Computed values

crystal, symmetry, case, functional, remark, result
Ca2AuGa4Al3, P-4m2, -, r2SCAN, -, "abs. cross section per particle volume (small sphere in water, 400–700 nm) 11 μm²/μm³; abs. cross section per particle volume (small sphere in water, 700–1350 nm) 4.5 μm²/μm³"
TaAl2, P6422, -, r2SCAN, -, cell length a 4.991 Å; c 6.924 Å; D_calc 7.834 g/cc; ⟨d_NN⟩ 2.710 Å; minimum distance from Al to any other atom 2.710 Å
Y3CoBi, P21/m, -, r2SCAN+rVV10, -, Y 4d contribution to N(E_F) in states per eV per Y atom 0.87; Co 3d contribution to N(E_F) in states per eV per Co atom 0.46; Bi 6s contribution to N(E_F) in states per eV per Bi atom 0.017; Bi 6p contribution to N(E_F) in states per eV per Bi atom 0.10
SrY2O4, Cmcm, "Zr atom occupying an Y lattice site (Zr_Y), under the most favorable growth conditions for the defect", r2SCAN with HSE06 band edges, further charges may be stable, formation energy at the VBM for charge state +1 -3.75 eV; formation energy at the VBM for charge state 0 0.32 eV
Zr9C4O2, P-3c1, -, r2SCAN, -, avg. Bader vol. (Zr) 16.0 Å³; avg. Bader vol. (C) 14.9 Å³; avg. Bader vol. (O) 11.1 Å³
Rb3Ta2AsS11, Cc, -, r2SCAN+rVV10, -, shear elastic modulus 11.6 GPa; Young's modulus E 29.3 GPa; Poisson's ratio σ 0.26; D_calc 3.96 g/cc; bulk modulus (K) 19.4 GPa; Ranganathan–Ostoja-Starzewski anisotropy index 0.50
CaWO4, I41/a, (114)-oriented surface, r2SCAN, -, specific surface energy 0.7 J/m²
Sc2TiInN, P4/mmm, -, r2SCAN, -, Sc 3d contribution to N(E_F) in states per eV per Sc atom 0.53; Ti 3d contribution to N(E_F) in states per eV per Ti atom 0.83; In 5s contribution to N(E_F) in states per eV per In atom 0.004; In 5p contribution to N(E_F) in states per eV per In atom 0.043; N 2p contribution to N(E_F) in states per eV per N atom 0.035
Au4In, I4/m, -, PBEsol, -, compression modulus 148 GPa
SrCaZnN2, I4mm, -, HSE06 + spin-orbit coupling, -, undoped conductivity σ divided by scattering time τ at 900 K 0.00029 ×10¹⁸ per Ω m s
C8H5Br3FNO, P-1, -, r2SCAN+rVV10 shifted to the HSE06 gap, -, static refractive index n(0) 1.85; optical permittivity ε_opt 3.42; index of refraction n for 589 nm light 1.90; optical birefringence (λ → ∞) 0.225; birefringence Δn at 589 nm 0.254; Abbe's number 20
VZr2SSe5, Cm, -, rev-vdW-DF2, -, mean density of states in a window of roughly ±0.2 eV centred on E_F 0.527 states/eV per atom; spin polarization around the Fermi energy 79.07 %; largest single-site spin moment (m_max) 1.112 μB
MgHgS2, P-4m2, -, "strained cells' levels (r2SCAN, without spin-orbit coupling)", -, conduction-band deformation potential 3.2 eV
La2Rh3Ir3B4, P2/m, -, r2SCAN, -, Ir 5d electron count per atom (filled states) 7.8; normalized first moment of the occupied Ir 5d projected density of states about E_F -3.62 eV; B 2p electron count per atom (filled states) 2.4; normalized first moment of the occupied B 2p projected density of states about E_F -4.47 eV
CaB9N, R-3m, -, r2SCAN, -, energy above the ground-state hull 0.0 meV atom⁻¹; atomisation energy per atom 6.24 eV per atom; D_calc 2.77 g/cc
Ca2Al2O5, Fmmm, "Cl atom occupying an O lattice site (Cl_O), 16n site at (0.22, 0, 0.11), growth conditions most favorable to the defect", r2SCAN with HSE06 band edges, further charges may be stable, formation energy with the Fermi level at midgap 2.23 eV
In4CrBr7, C2/m, -, r2SCAN+U+rVV10, -, d_NN(Cr–Br) 2.54 Å; d_NN(In–Br) 2.85 Å
xenotime YPO4, -, "Mg atom occupying an Y lattice site (Mg_Y), under the most favorable growth conditions for the defect", r2SCAN with HSE06 band edges, further charges may be stable, formation energy at the VBM for charge state 0 2.27 eV; formation energy at the VBM for charge state -1 3.63 eV
Mn2VAl, P4/mmm, -, r2SCAN, -, worst-axis resistivity scaling figure of merit ρ_0 × λ 21.0 ×10⁻¹⁶ Ω m²; spin polarisation of the current 97 %
P4/mbm KAlF4(001) on P42/mnm SnO2(100), -, -, r2SCAN+rVV10, -, ideal work of separation 0.165 J/m²; shortest nearest-neighbour distance across the interface 2.97 Å; interface dipole barrier 0.0284 eV
Cs2HgSe2, Pbam, electron carriers, HSE06 + spin-orbit coupling, -, largest ratio of power factor to scattering time at room temperature 6.6 ×10¹⁰ W/(m K² s); largest ratio of power factor to scattering time at 600 K 15 ×10¹⁰ W/(m K² s); largest ratio of power factor to scattering time at 900 K 24 ×10¹⁰ W/(m K² s)
Ca3MgSi2O8, P21/c, -, r2SCAN, -, compression modulus 111 GPa
SrLa6OsI12, R-3, -, r2SCAN+rVV10, -, energy above the ground-state hull 0.0 meV atom⁻¹; atomisation energy per atom 4.26 eV per atom; D_calc 5.18 g/cc; formation energy with SOC -1.573 eV per atom
CrN2, P-6m2, -, r2SCAN, -, calculated band gap E_g 0.6 eV